r²SCAN gives GaAl2N3 in I4/mmm, tetragonal a lowest Γ-point phonon frequency excluding acoustic modes (imaginary reported as negative) of 199.9 cm^-1, an average κL at 300 K of 28.80 W m-1 K-1, a κL (⊥ c, 300 K) of 32.40 W m-1 K-1 and a Tr(κL)/3 at 300 K with zero isotopic mass variance of 29.02 W m-1 K-1.

r²SCAN gives wakefieldite (yttrium vanadate) (at 600 K) an a-axis phonon thermal conductivity κph of 4.0 W m-1 K-1, a κL along b of 4.0 W m-1 K-1 and a lattice thermal conductivity κl in the c direction of 5.7 W m-1 K-1.